Computed values

PET-OMAD-S (machine-learned potential) predicts that rhombohedral Y2ScInN4 in R-3m has a C44 of 88.37 GPa, a polycrystalline Poisson's ratio ν (Hill average) of 0.248, a longitudinal wave velocity of the polycrystalline aggregate of 6.953 km/s, a S-wave velocity of the polycrystalline material of 4.023 km/s and a θD from elastic constants of 564.9 K.